DFT results

r2SCAN run on AlPO4 (space group C2) finished: powder d = 0.08 pm/V, largest d with pump and harmonic polarised alike = 0.12 pm/V, Miller ratio = 0.077 pm/V
r2SCAN run on SrCaO4 (space group C2) finished: powder d = 1.57 pm/V, largest d with pump and harmonic polarised alike = 2.79 pm/V, Miller ratio = 0.161 pm/V
r2SCAN run on Si2SeS3 (space group Cm) finished: powder d = 0.91 pm/V, largest d with pump and harmonic polarised alike = 1.61 pm/V, Miller ratio = 0.030 pm/V
r2SCAN run on NO3Br (space group P2_12_12_1) finished: powder d = 0.84 pm/V, largest d with pump and harmonic polarised alike = 1.15 pm/V, Miller ratio = 0.052 pm/V
r2SCAN run on magnesium mercury selenide Mg3HgSe4 (space group Pmn2_1) finished: powder d = 8.56 pm/V, largest d with pump and harmonic polarised alike = 16.1 pm/V, Miller ratio = 0.118 pm/V
r2SCAN run on sodium platinum fluoride Na2PtF6 (space group P321) finished: powder d = 0.00 pm/V, largest d with pump and harmonic polarised alike = 0.01 pm/V, Miller ratio = 0.002 pm/V